Formula & Space group & System & Theory & Remark & Result \\
\hline
C30H28S2 & P-1 & - & r²SCAN+rVV10 & - & principal component of the electric field gradient at the sulfur site 18.1 ×10²¹ V/m²; S-site field-gradient asymmetry parameter 0.82; modulus of the sulfur nuclear quadrupole coupling e²Qq/h 30.3 MHz; highest ν_NQR(S) 16.8 MHz \\
PtTe4 & P4/m & - & r2SCAN & - & principal plasma energy ratio ħω_p,mid/ħω_p,max 0.56; α_sol (flat surface) 24 %; visible light transmission (VLT) at 10 nm film thickness 21 %; localised surface plasmon Q factor (−ε_1/ε_2) for 633 nm light 0.76; optical reflectance for 633 nm light 76 %; polarization contrast in reflectance at 633 nm 23 points \\
CuAuPd & I4mm & on the lattice of PdAuAg & HSE06 & - & DOS within ~0.2 eV of E_F 0.323 states/eV per atom; average v_F 9.351 10⁵ m/s \\
CdHg2S3 & Cmc21 & Cu substituting for Hg, 1 in 12 & PBEsol & doubtful & total spin magnetic moment of the cell 0.244 Bohr magnetons; highest spin magnetic moment among all atomic sites 0.071 Bohr magnetons \\
BeCdTe2 & I-42d & Te antisite on the Cd site, in the growth that favours it most & r²SCAN+rVV10 with HSE06 band edges & - & formation energy ΔE_f with the Fermi level at the center of the bandgap 1.56 eV \\
CrInPbCl6 & P312 & - & r²SCAN+U+rVV10 & - & hull distance 84 meV per atom; ρ_calc 3.72 g/cm3; heat of formation with spin-orbit effects included -1.206 eV atom⁻¹ \\
Cs2AgAuSe2 & P-6m2 & - & r2SCAN & - & Voigt–Reuss–Hill shear modulus 14.82 GPa; VRH-averaged elastic modulus E 38.62 GPa; elastic stiffness constant C11 67.09 GPa; elastic stiffness constant C12 41.08 GPa; elastic stiffness constant C13 13.66 GPa; elastic stiffness constant C33 42.37 GPa \\
melt-quenched amorphous In0.74Zn0.26O1.37 & - & - & r²SCAN+rVV10 & a learned potential made the glass & specific heat capacity in the harmonic approximation at 100 K 0.179 J/g·K; specific heat capacity in the harmonic approximation at 150 K 0.256 J/g·K; specific heat capacity in the harmonic approximation at 200 K 0.313 J/g·K; specific heat capacity in the harmonic approximation at 250 K 0.354 J/g·K; specific heat capacity in the harmonic approximation at room temperature 0.383 J/g·K; specific heat capacity in the harmonic approximation at 400 K 0.418 J/g·K \\
IrMgLiH6 & P-43m & - & r2SCAN & - & mean Bader charge on lithium atoms 0.91 e; mean Bader charge on magnesium atoms 1.71 e; mean Bader charge on iridium atoms -0.38 e; mean Bader charge on hydrogen atoms -0.37 e \\
Zn2Te2O7 & P1 & - & r2SCAN & - & formation energy from the elements -1.22 eV atom⁻¹ \\
BaP10 & Cmc21 & substitutional C impurity at the P site, site 4a at 0 0.45 0.94 & r²SCAN with HSE06 band edges & - & ZPL energy for electron capture by the 0 charge state 1.26 eV; reorganization energy for electron capture by the q = 0 defect 0.32 eV; average vibrational quantum for electron capture by a centre of charge 0 50 meV; lower limit of the Huang-Rhys parameter for electron capture at q = 0 6.4; classical activation energy for non-radiative electron capture by a centre of charge 0 0.68 eV; photoluminescence peak energy for radiative recombination of a conduction-band electron with the defect in charge state 0 0.94 eV \\
(10-10) Ce2N2Se surface & P-3m1 & terminated by half a plane of Se, with CeN beneath & r2SCAN & - & directionally averaged tensile surface stress -0.1 N/m \\
GaY3C & Pm-3m & - & r2SCAN & - & theoretical VBM–CBM gap 0.00 eV \\
GaY4AsSe2 & P2/m & - & r2SCAN & - & theoretical VBM–CBM gap 0.00 eV \\
ScZrRuAl & P4mm & 99Ru Mössbauer spectrum & r2SCAN & - & δ(Ru) relative to metallic Ru -0.04 mm/s; quadrupole coupling eQV_zz at the Ru site 0.12 mm/s; principal component of the electric field gradient at the ruthenium site 1.55 ×10²¹ V/m²; Ru-site field-gradient asymmetry parameter 0.00 \\
Ag2Pd3Ba & P6/mmm & - & r2SCAN & - & principal component of the electric field gradient at the barium site 5.72 ×10²¹ V/m²; Ba-site field-gradient asymmetry parameter 0.00; modulus of the barium nuclear quadrupole coupling e²Qq/h 32.6 MHz; highest ν_NQR(Ba) 16.3 MHz; principal component of the electric field gradient at the palladium site -7.66 ×10²¹ V/m²; Pd-site field-gradient asymmetry parameter 0.52 \\
AuRbBr2Cl2 & C2/c & at 300 K & r²SCAN+rVV10 & - & frequency ω at which the normalized cumulative κ_L reaches 50% 21 1/cm; frequency ω at which the normalized cumulative κ_L reaches 90% 54 1/cm \\
In3ZnMg12 & P4/mmm & - & r2SCAN & - & average Bader volume per Mg atom 11.6 Å3; average Bader volume per Zn atom 41.3 Å3; average Bader volume per In atom 55.1 Å3 \\
Pt2Y3Ge4 & C2/m & - & r2SCAN & - & ħω_p (intraband, unscreened) 3.13 eV; smallest principal Drude plasma energy ħω_p 2.65 eV; lowest bulk plasmon energy 15.21 eV; solar absorptance α_s (opaque) 49 %; T_vis of a 10 nm film 33 %; width of the hyperbolic region 0.00 eV \\
ordered Mg0.8Zn0.2S & R3m & - & Boltzmann equation in r²SCAN+rVV10 & - & wave-like tunneling fraction of the lattice thermal conductivity at room temperature from the Boltzmann transport equation with r2SCAN 1.37 %; max/min LTC anisotropy at room temperature (DFT-r2SCAN + BTE) 1.91; lattice contribution to the thermal conductivity along the least conducting axis at room temperature, calculated by solving the BTE with the r²SCAN functional 10.66 W/mK; ⟨Γ/ω⟩ (phonon BTE, r2SCAN, 300 K) 0.93 %; average lattice thermal conductivity at room temperature (r2SCAN+rVV10) 17.1 W/mK \\
Ga2IrHf2 & P4/mnc & - & r2SCAN & - & electronic density of states N(E_F) with SO coupling 0.13 per eV per atom \\
Ni2ScSi3 & I4/mmm & - & WC & - & DOS within ~0.4 eV of E_F 0.478 states/eV per atom \\
Li2NbO3 & Immm & - & r2SCAN & - & ω_p 3.83 eV; Fermi-surface rms average of v_F 4.77 ×10⁵ m/s; bulk resistivity × electron mean free path 16.9 ×10⁻¹⁶ Ω m²; minimum plasma frequency 1.00 eV; largest principal value of ω_p 5.47 eV; ρ_0λ along the best axis 9.37 ×10⁻¹⁶ Ω m² \\
ordered Sn0.375Si0.125Ge0.5 & R3m & - & PET-OMAD-S (machine-learned potential) & - & lowest zone-center optical phonon frequency (negative if imaginary) 21.33 1/cm \\